formula & space group & theory & result \\
\hline
monoclinic tin monoarsenide (SnAs) & C2/m & SCAN+rVV10 & unit-cell volume (24 atoms) 665.4 Å³ \\
trigonal GaTa₄Se₉ & P3m1 & r2SCAN+rVV10 & unit-cell volume (14 atoms) 413.4 Å³ \\
orthorhombic La₇B & Cmcm & r²SCAN & unit-cell volume 1075 Å³; number of formula units Z 4; volume per atom 33.60 Å³ \\
rhombohedral Ba₃NiO₄ & R-3c & HSEsol & unit-cell volume (hexagonal axes, Z = 6) 853.1 Å³; volume per atom 17.77 Å³ \\